First-principles data

calcite-type VBO3 (R-3c, No. 167); r²SCAN+U; phonon contribution to the entropy (T = 50 K) 1.0 J/(mol K); phonon contribution to the entropy (T = 100 K) 8.0 J/(mol K); phonon contribution to the entropy (T = 200 K) 33.0 J/(mol K); phonon contribution to the entropy (T = 298 K) 59.0 J/(mol K); phonon contribution to the entropy (T = 600 K) 123.0 J/(mol K); phonon contribution to the entropy (T = 1000 K) 179.5 J/(mol K)
ZnGa2GeN4 (I-42m); DFT-r2SCAN; phonon contribution to the entropy (T = 50 K) 5.6 J/(mol K); phonon contribution to the entropy (T = 100 K) 28.0 J/(mol K); phonon contribution to the entropy (T = 200 K) 81.6 J/(mol K); phonon contribution to the entropy (T = 298 K) 131.2 J/(mol K); phonon contribution to the entropy (T = 600 K) 244.8 J/(mol K); phonon contribution to the entropy (T = 1000 K) 340.8 J/(mol K)
K2LiMnO4 (C2/m, No. 12); r²SCAN+U; phonon contribution to the entropy (T = 50 K) 17.6 J/(mol K); phonon contribution to the entropy (T = 100 K) 59.2 J/(mol K); phonon contribution to the entropy (T = 200 K) 135.2 J/(mol K); phonon contribution to the entropy (T = 298 K) 193.6 J/(mol K); phonon contribution to the entropy (T = 600 K) 315.2 J/(mol K); phonon contribution to the entropy (T = 1000 K) 412.8 J/(mol K)
NiZr2S4 (Cm); DFT-r2SCAN; phonon contribution to the entropy (T = 50 K) 11.9 J/(mol K); phonon contribution to the entropy (T = 100 K) 49.7 J/(mol K); phonon contribution to the entropy (T = 200 K) 127.4 J/(mol K); phonon contribution to the entropy (T = 298 K) 186.9 J/(mol K); phonon contribution to the entropy (T = 600 K) 301.7 J/(mol K); phonon contribution to the entropy (T = 1000 K) 389.2 J/(mol K)
YScO2Se (P21/m); DFT-r2SCAN; phonon contribution to the entropy (T = 50 K) 9.0 J/(mol K); phonon contribution to the entropy (T = 100 K) 33.0 J/(mol K); phonon contribution to the entropy (T = 200 K) 80.5 J/(mol K); phonon contribution to the entropy (T = 298 K) 118.5 J/(mol K); phonon contribution to the entropy (T = 600 K) 197.0 J/(mol K); phonon contribution to the entropy (T = 1000 K) 258.5 J/(mol K)
Ca2ZnBiSb (Cmc21, No. 36); r²SCAN+rVV10; phonon contribution to the entropy (T = 50 K) 33.0 J/(mol K); phonon contribution to the entropy (T = 100 K) 85.5 J/(mol K); phonon contribution to the entropy (T = 200 K) 159.5 J/(mol K); phonon contribution to the entropy (T = 298 K) 207.0 J/(mol K); phonon contribution to the entropy (T = 600 K) 292.5 J/(mol K); phonon contribution to the entropy (T = 1000 K) 355.5 J/(mol K)
Pr2Te4O11 (C2/c, No. 15); DFT-r2SCAN; phonon contribution to the entropy (T = 50 K) 41 J/(mol K); phonon contribution to the entropy (T = 100 K) 126 J/(mol K); phonon contribution to the entropy (T = 200 K) 286 J/(mol K); phonon contribution to the entropy (T = 298 K) 410 J/(mol K); phonon contribution to the entropy (T = 600 K) 668 J/(mol K); phonon contribution to the entropy (T = 1000 K) 876 J/(mol K)
Li6MoN4 (P42/nmc, No. 137); DFT-r2SCAN; phonon contribution to the entropy (T = 50 K) 3 J/(mol K); phonon contribution to the entropy (T = 100 K) 19 J/(mol K); phonon contribution to the entropy (T = 200 K) 78 J/(mol K); phonon contribution to the entropy (T = 298 K) 143 J/(mol K); phonon contribution to the entropy (T = 600 K) 298 J/(mol K); phonon contribution to the entropy (T = 1000 K) 429 J/(mol K)
AsI3 (R-3); r²SCAN+rVV10; phonon contribution to the entropy (T = 50 K) 49.2 J/(mol K); phonon contribution to the entropy (T = 100 K) 100.8 J/(mol K); phonon contribution to the entropy (T = 200 K) 164.0 J/(mol K); phonon contribution to the entropy (T = 298 K) 202.8 J/(mol K); phonon contribution to the entropy (T = 600 K) 271.6 J/(mol K); phonon contribution to the entropy (T = 1000 K) 322.4 J/(mol K); vs experimental value: standard entropy = 213 J/(mol K) (298 K)
Sr3Ta6Si4O26 (P-62m, No. 189); DFT-r2SCAN; phonon contribution to the entropy (T = 50 K) 78 J/(mol K); phonon contribution to the entropy (T = 100 K) 238 J/(mol K); phonon contribution to the entropy (T = 200 K) 546 J/(mol K); phonon contribution to the entropy (T = 298 K) 796 J/(mol K); phonon contribution to the entropy (T = 600 K) 1353 J/(mol K); phonon contribution to the entropy (T = 1000 K) 1817 J/(mol K)
x-Ca2SiO4 (P21/c); DFT-r2SCAN; phonon contribution to the entropy (T = 50 K) 8.4 J/(mol K); phonon contribution to the entropy (T = 100 K) 31.5 J/(mol K); phonon contribution to the entropy (T = 200 K) 84.0 J/(mol K); phonon contribution to the entropy (T = 298 K) 128.8 J/(mol K); phonon contribution to the entropy (T = 600 K) 228.9 J/(mol K); phonon contribution to the entropy (T = 1000 K) 312.2 J/(mol K); vs experimental value: Ca2SiO4 (larnite, P21/c): standard entropy = 127.6 J/(mol K) (298 K)
AgCr3O8 (C2/m, No. 12); r²SCAN+U; phonon contribution to the entropy (T = 50 K) 22 J/(mol K); phonon contribution to the entropy (T = 100 K) 68 J/(mol K); phonon contribution to the entropy (T = 200 K) 163 J/(mol K); phonon contribution to the entropy (T = 298 K) 241 J/(mol K); phonon contribution to the entropy (T = 600 K) 413 J/(mol K); phonon contribution to the entropy (T = 1000 K) 556 J/(mol K)
Co2Pd2O7 (Fd-3m); r²SCAN+U; phonon contribution to the entropy (T = 50 K) 9 J/(mol K); phonon contribution to the entropy (T = 100 K) 41 J/(mol K); phonon contribution to the entropy (T = 200 K) 122 J/(mol K); phonon contribution to the entropy (T = 298 K) 196 J/(mol K); phonon contribution to the entropy (T = 600 K) 359 J/(mol K); phonon contribution to the entropy (T = 1000 K) 492 J/(mol K)
BaMn2FeSi2O9 (C2, No. 5); r²SCAN+U; phonon contribution to the entropy (T = 50 K) 20 J/(mol K); phonon contribution to the entropy (T = 100 K) 72 J/(mol K); phonon contribution to the entropy (T = 200 K) 184 J/(mol K); phonon contribution to the entropy (T = 298 K) 282 J/(mol K); phonon contribution to the entropy (T = 600 K) 495 J/(mol K); phonon contribution to the entropy (T = 1000 K) 674 J/(mol K)
SnSiS3 (P21/c); r²SCAN+rVV10; phonon contribution to the entropy (T = 50 K) 21.0 J/(mol K); phonon contribution to the entropy (T = 100 K) 54.0 J/(mol K); phonon contribution to the entropy (T = 200 K) 109.0 J/(mol K); phonon contribution to the entropy (T = 298 K) 149.5 J/(mol K); phonon contribution to the entropy (T = 600 K) 230.0 J/(mol K); phonon contribution to the entropy (T = 1000 K) 292.0 J/(mol K)
NaInSi2O6 clinopyroxene; DFT-r2SCAN; phonon contribution to the entropy (T = 50 K) 9 J/(mol K); phonon contribution to the entropy (T = 100 K) 39 J/(mol K); phonon contribution to the entropy (T = 200 K) 107 J/(mol K); phonon contribution to the entropy (T = 298 K) 167 J/(mol K); phonon contribution to the entropy (T = 600 K) 304 J/(mol K); phonon contribution to the entropy (T = 1000 K) 422 J/(mol K)
BaSi(BO3)2 (R-3, No. 148); DFT-r2SCAN; phonon contribution to the entropy (T = 50 K) 10 J/(mol K); phonon contribution to the entropy (T = 100 K) 36 J/(mol K); phonon contribution to the entropy (T = 200 K) 90 J/(mol K); phonon contribution to the entropy (T = 298 K) 142 J/(mol K); phonon contribution to the entropy (T = 600 K) 267 J/(mol K); phonon contribution to the entropy (T = 1000 K) 380 J/(mol K)
Co2Mn3O8 (Pmn21, No. 31); r²SCAN+U; phonon contribution to the entropy (T = 50 K) 6 J/(mol K); phonon contribution to the entropy (T = 100 K) 35 J/(mol K); phonon contribution to the entropy (T = 200 K) 116 J/(mol K); phonon contribution to the entropy (T = 298 K) 198 J/(mol K); phonon contribution to the entropy (T = 600 K) 385 J/(mol K); phonon contribution to the entropy (T = 1000 K) 541 J/(mol K)
LaPd2Ga2 (P4/nmm, No. 129); DFT-r2SCAN; phonon contribution to the entropy (T = 50 K) 35.5 J/(mol K); phonon contribution to the entropy (T = 100 K) 88.5 J/(mol K); phonon contribution to the entropy (T = 200 K) 162.5 J/(mol K); phonon contribution to the entropy (T = 298 K) 210.0 J/(mol K); phonon contribution to the entropy (T = 600 K) 295.5 J/(mol K); phonon contribution to the entropy (T = 1000 K) 359.0 J/(mol K)
Rb2Al2Sb2O7 (P-3m1, No. 164); DFT-r2SCAN; phonon contribution to the entropy (T = 50 K) 42 J/(mol K); phonon contribution to the entropy (T = 100 K) 113 J/(mol K); phonon contribution to the entropy (T = 200 K) 229 J/(mol K); phonon contribution to the entropy (T = 298 K) 320 J/(mol K); phonon contribution to the entropy (T = 600 K) 512 J/(mol K); phonon contribution to the entropy (T = 1000 K) 668 J/(mol K)
BiNbO4 (C2/c); DFT-r2SCAN; phonon contribution to the entropy (T = 50 K) 15.6 J/(mol K); phonon contribution to the entropy (T = 100 K) 44.4 J/(mol K); phonon contribution to the entropy (T = 200 K) 97.8 J/(mol K); phonon contribution to the entropy (T = 298 K) 141.6 J/(mol K); phonon contribution to the entropy (T = 600 K) 232.8 J/(mol K); phonon contribution to the entropy (T = 1000 K) 306.6 J/(mol K); vs experimental value: BiNbO4 (phase not stated): standard entropy = 147.9 J/(mol K) (298.15 K, low-temperature heat capacity)
ordered Ba0.5Sr0.5As (P-62m, No. 189); r²SCAN+rVV10; phonon contribution to the entropy (T = 50 K) 13.0 J/(mol K); phonon contribution to the entropy (T = 100 K) 35.4 J/(mol K); phonon contribution to the entropy (T = 200 K) 65.8 J/(mol K); phonon contribution to the entropy (T = 298 K) 84.8 J/(mol K); phonon contribution to the entropy (T = 600 K) 119.2 J/(mol K); phonon contribution to the entropy (T = 1000 K) 144.6 J/(mol K)
AlSnO3 (P-31m); DFT-r2SCAN; phonon contribution to the entropy (T = 50 K) 4.5 J/(mol K); phonon contribution to the entropy (T = 100 K) 18.0 J/(mol K); phonon contribution to the entropy (T = 200 K) 50.5 J/(mol K); phonon contribution to the entropy (T = 298 K) 81.0 J/(mol K); phonon contribution to the entropy (T = 600 K) 152.5 J/(mol K); phonon contribution to the entropy (T = 1000 K) 212.5 J/(mol K)
Heusler Co2ZrSn (Fm-3m); DFT-r2SCAN; phonon contribution to the entropy (T = 50 K) 7.6 J/(mol K); phonon contribution to the entropy (T = 100 K) 36.0 J/(mol K); phonon contribution to the entropy (T = 200 K) 88.8 J/(mol K); phonon contribution to the entropy (T = 298 K) 124.8 J/(mol K); phonon contribution to the entropy (T = 600 K) 192.4 J/(mol K); phonon contribution to the entropy (T = 1000 K) 242.8 J/(mol K)
Zn4P6N12Te (I-43m, No. 217); DFT-r2SCAN; phonon contribution to the entropy (T = 50 K) 18 J/(mol K); phonon contribution to the entropy (T = 100 K) 74 J/(mol K); phonon contribution to the entropy (T = 200 K) 205 J/(mol K); phonon contribution to the entropy (T = 298 K) 324 J/(mol K); phonon contribution to the entropy (T = 600 K) 619 J/(mol K); phonon contribution to the entropy (T = 1000 K) 881 J/(mol K)
BaRuTeO6 (P312, No. 149); DFT-r2SCAN; phonon contribution to the entropy (T = 50 K) 18.9 J/(mol K); phonon contribution to the entropy (T = 100 K) 55.8 J/(mol K); phonon contribution to the entropy (T = 200 K) 126.9 J/(mol K); phonon contribution to the entropy (T = 298 K) 188.1 J/(mol K); phonon contribution to the entropy (T = 600 K) 322.2 J/(mol K); phonon contribution to the entropy (T = 1000 K) 431.1 J/(mol K)
NaSH (P21/m); DFT-r2SCAN; phonon contribution to the entropy (T = 50 K) 8.7 J/(mol K); phonon contribution to the entropy (T = 100 K) 28.5 J/(mol K); phonon contribution to the entropy (T = 200 K) 60.6 J/(mol K); phonon contribution to the entropy (T = 298 K) 83.4 J/(mol K); phonon contribution to the entropy (T = 600 K) 127.5 J/(mol K); phonon contribution to the entropy (T = 1000 K) 161.7 J/(mol K); vs experimental value: NaSH (R-3m): standard entropy = 82.8 J/(mol K) (298.15 K)
Hf2ZrNi4As4 (Pm); DFT-r2SCAN; phonon contribution to the entropy (T = 50 K) 29 J/(mol K); phonon contribution to the entropy (T = 100 K) 111 J/(mol K); phonon contribution to the entropy (T = 200 K) 255 J/(mol K); phonon contribution to the entropy (T = 298 K) 355 J/(mol K); phonon contribution to the entropy (T = 600 K) 540 J/(mol K); phonon contribution to the entropy (T = 1000 K) 680 J/(mol K)
Mg4Nb2O9 (P-3c1); DFT-r2SCAN; phonon contribution to the entropy (T = 50 K) 8 J/(mol K); phonon contribution to the entropy (T = 100 K) 40 J/(mol K); phonon contribution to the entropy (T = 200 K) 141 J/(mol K); phonon contribution to the entropy (T = 298 K) 238 J/(mol K); phonon contribution to the entropy (T = 600 K) 459 J/(mol K); phonon contribution to the entropy (T = 1000 K) 640 J/(mol K)
BaPt(AsO4)2 (C2/m, No. 12); DFT-r2SCAN; phonon contribution to the entropy (T = 50 K) 26 J/(mol K); phonon contribution to the entropy (T = 100 K) 76 J/(mol K); phonon contribution to the entropy (T = 200 K) 170 J/(mol K); phonon contribution to the entropy (T = 298 K) 250 J/(mol K); phonon contribution to the entropy (T = 600 K) 422 J/(mol K); phonon contribution to the entropy (T = 1000 K) 565 J/(mol K)
Ag2NiCr2Se6 (C2/m); DFT-r2SCAN; phonon contribution to the entropy (T = 50 K) 64 J/(mol K); phonon contribution to the entropy (T = 100 K) 164 J/(mol K); phonon contribution to the entropy (T = 200 K) 317 J/(mol K); phonon contribution to the entropy (T = 298 K) 418 J/(mol K); phonon contribution to the entropy (T = 600 K) 605 J/(mol K); phonon contribution to the entropy (T = 1000 K) 744 J/(mol K)
LaV3O9 (P21/m, No. 11); DFT-r2SCAN; phonon contribution to the entropy (T = 50 K) 21 J/(mol K); phonon contribution to the entropy (T = 100 K) 70 J/(mol K); phonon contribution to the entropy (T = 200 K) 173 J/(mol K); phonon contribution to the entropy (T = 298 K) 257 J/(mol K); phonon contribution to the entropy (T = 600 K) 445 J/(mol K); phonon contribution to the entropy (T = 1000 K) 599 J/(mol K)